r²SCAN+rVV10 gives Fddd Sc2Se3(001) on a Pnma LaGaO3(001) substrate a work of separation W_sep of 1.34 J/m2, a d_min (film–substrate) of 1.92 Å and an interface dipole potential of -0.110 eV.

r²SCAN+rVV10 gives P63/mmc Cr2AlC(0001) on P6/mmm VB2(10-11) a work of separation W_sep of 4.82 J/m2, a d_min (film–substrate) of 2.02 Å and a contact potential difference of 0.02 eV.

r²SCAN+rVV10 predicts that Fm-3m SrO(100) on an I-43d Bi4Ge3O12(100) substrate has a work of separation W_sep of 1.21 J/m2, a d_min (film–substrate) of 1.78 Å and an interface dipole potential of -2.30 eV.

r²SCAN+rVV10 gives Fm-3m CdF2(110) on an Ia-3 Pr2O3(110) substrate a work of separation W_sep of 2.12 J/m2, a d_min (film–substrate) of 2.13 Å and an interface dipole potential of 1.69 eV.

r²SCAN+rVV10 predicts that P-4m2 InGaSb2(112) [zincblende (110)] on Fm-3m ZrO2(110) has a work of separation W_sep of 0.82 J/m2, a d_min (film–substrate) of 2.05 Å and an interface dipole potential of 1.35 eV.

r²SCAN+rVV10 predicts that Pnma BaCO3(101) on a Fm-3m ZrO2(110) substrate, fit 2 has a work of separation W_sep of 1.21 J/m2, a d_min (film–substrate) of 2.21 Å and an interface dipole potential of -1.08 eV.

r²SCAN+rVV10 predicts that R-3m KYS2(10-14) on P63/mmc MoSe2(0001) has a work of separation W_sep of 0.328 J/m2, a d_min (film–substrate) of 3.45 Å and an interface dipole potential of -0.242 eV.

r²SCAN+rVV10 gives the ReB2(11−20) (rhenium diboride type)–Au(111) interface a work of separation W_sep of 3.16 J/m2, a work of adhesion (capped at twice the metal surface energy) of 2.45 J/m2, a contact angle θ of 0 deg and an interfacial separation of 2.00 Å.

r²SCAN+rVV10 gives P-4m2 InGaP2(001) [zincblende (100)] on P42/nmc ZrO2(001) a work of separation W_sep of 0.60 J/m2, a d_min (film–substrate) of 1.93 Å and an interface dipole potential of 0.53 eV.

r²SCAN+rVV10 gives P-6m2 NbN(10-10) on a F-43m ZnSe(110) substrate (remark: this method failed a lab check: work of separation) a work of separation W_sep of 0.353 J/m2.

r²SCAN+rVV10 gives P63/mmc InSe(0001) on a P41212 SiO2(001) substrate a work of separation W_sep of 0.68 J/m2, a d_min (film–substrate) of 2.16 Å and an interface dipole potential of -2.41 eV.

r²SCAN+rVV10 gives C2/c SrSiO3(11-1) on a Fm-3m NdN(100) substrate a work of separation W_sep of 0.57 J/m2, a d_min (film–substrate) of 2.35 Å and an interface dipole potential of 0.08 eV.

r²SCAN+rVV10 gives Fm-3m Ac(111) on P63/mmc Ru(0001) a work of separation W_sep of 3.31 J/m2, a d_min (film–substrate) of 2.76 Å and a contact potential difference of -2.01 eV.

r²SCAN+rVV10 predicts that Cm ScAl3N4(010) [wurtzite (11-20)] on Pca21 HfO2(210) has a work of separation W_sep of 2.02 J/m2, a d_min (film–substrate) of 1.81 Å and an interface dipole potential of -0.13 eV.

r²SCAN+rVV10 predicts that the LaScO3(100) (orthorhombic perovskite type)–Ti(0001) interface (remark: this method failed a lab check: a work of adhesion's change between two substrates) has a work of separation W_sep of 2.28 J/m2, a work of adhesion (capped at twice the metal surface energy) of 2.28 J/m2 and a contact angle θ of 93.0 deg.

r²SCAN+rVV10 predicts that P4/mbm Hf3Ge2(110) on a Pnma TiSi(110) substrate has a work of separation W_sep of 3.40 J/m2, a d_min (film–substrate) of 2.37 Å and a contact potential difference of 0.343 eV.